Simulation summary

formula & symmetry & system & functional & remark & result \\
\hline
beta-NaFeO2-type magnesium silicon nitride & - & Yb on the Mg site & hybrid DFT (HSE06) & - & transition level above valence band (+1/0) 3.04 eV; transition level below conduction band (+1/0) 2.49 eV \\
lead sesquioxide & P21/c & H interstitial & r²SCAN with HSE06 band edges & further charges may be stable & transition level above valence band (+1/-1) 1.60 eV; transition level below conduction band (+1/-1) 0.40 eV \\
MgGeTe2 & R-3m & N on the Te site & hybrid DFT (HSE06) & - & transition level above valence band (0/-1) 0.00 eV; transition level below conduction band (0/-1) 0.63 eV \\
Au3ScO6 & P-1 & Hf on Sc's site & hybrid DFT (HSE06) & further charges may be stable & transition level above valence band (+1/0) 1.96 eV; transition level below conduction band (+1/0) 0.58 eV \\